First-principles data

With r²SCAN, we obtain for As3CsMg4 (P4/mmm, #123) an entropy at 298.15 K of 275.44 J/(mol K).
Calculations on Zr2FeNiSb2 (I-42d) with r²SCAN yield a phonon entropy at 50 K of 11.4 J/(mol K), a phonon entropy at 100 K of 51.6 J/(mol K), a phonon entropy at 200 K of 128.4 J/(mol K), a phonon entropy at 298 K of 182.4 J/(mol K), a phonon entropy at 600 K of 283.2 J/(mol K) and a phonon entropy at 1000 K of 358.8 J/(mol K).
With harmonic phonons (r2SCAN+U, with PBEsol+U's Born charges), we obtain for almandine (Al2Fe3O12Si3) (element: Fe) a high-to-low edge ratio of the lowest vibrational band gap in r2SCAN with a Hubbard U correction (1 if no gap exists) of 1.24, a phonon zero-point energy EZP from r2SCAN with a Hubbard U correction of 86.5 meV/atom, a vibrational contribution to the entropy at T = 298 K from r2SCAN with a Hubbard U correction of 296 J/(mol K), a phonon heat capacity at 298 K in the harmonic approximation (r2SCAN+U) of 334 J/(mol K), a centroid of the Fe partial vibrational DOS (r2SCAN+U) of 168 cm^-1 and an average Fe force constant from r2SCAN with a Hubbard U correction of 118 N/m. Experiment gives Al2Fe3O12Si3 (Ia-3d) a standard entropy of 342.6 J/(mol K) (almandine, 298 K, calorimetry) and a heat capacity of 350.3 J/(mol K) (almandine, 298 K).
With PBEsol+DMFT, we obtain for Ru2CuAl (Pmmm) an electronic heat capacity coefficient of 16.656 mJ/(mol K²).
Calculations on Co2PdZr2 (P4/mbm, #127) with r²SCAN yield an E_hull of 85 meV/atom, a cohesive energy per atom of 5.35 eV per atom, a D(EF) of 0.60 per eV per atom, a bare Sommerfeld coefficient of 7.05 mJ/(mol K²) and a ρ of 8.44 g/cm^3.
Calculations on O4PbRa2 (I4/mmm, #139) with r²SCAN yield a phonon entropy at 50 K of 32.9 J/(mol K), a phonon entropy at 100 K of 85.4 J/(mol K), a phonon entropy at 200 K of 168.7 J/(mol K), a phonon entropy at 298 K of 227.5 J/(mol K), a phonon entropy at 600 K of 342.3 J/(mol K) and a phonon entropy at 1000 K of 429.1 J/(mol K).
Calculations on Ca4CuAuN2 (Amm2) with r²SCAN yield an E_hull of 56 meV/atom, a cohesive energy per atom of 3.91 eV per atom, a D(EF) of 0.08 per eV per atom, a bare Sommerfeld coefficient of 1.52 mJ/(mol K²), a ρ of 4.81 g/cm^3 and a formation energy with SOC of -0.749 eV per atom.
With PBEsol+DMFT, we obtain for CGaMo2 (C2/m, #12) an electronic heat capacity coefficient of 10.596 mJ/(mol K²).
Calculations on Ag3Sc3Zr2 (Immm, #71) with r²SCAN yield an E_hull of 52 meV/atom, a cohesive energy per atom of 4.16 eV per atom, a D(EF) of 0.96 per eV per atom, a bare Sommerfeld coefficient of 18.16 mJ/(mol K²) and a ρ of 6.37 g/cm^3.
Calculations on Bi2LaMg (P4/nmm, #129) with r2SCAN+rVV10 yield an E_hull of 48 meV/atom, a cohesive energy per atom of 3.53 eV per atom, a D(EF) of 0.36 per eV per atom, a bare Sommerfeld coefficient of 3.36 mJ/(mol K²), a ρ of 8.10 g/cm^3 and a formation energy with SOC of -0.725 eV per atom.
With r²SCAN, we obtain for CePm2ErN4 (P2/m) an E_hull of 23 meV/atom, a D(EF) of 0.40 per eV per atom, a bare Sommerfeld coefficient of 7.60 mJ/(mol K²) and a ρ of 8.64 g/cm^3.
With r2SCAN, quasi-harmonic to first order, at constant pressure, with the electrons' part, if any, we obtain for B3Co10Fe (Fm-3m, #225) a Cp(300 K) from r2SCAN of 311 J/(mol K).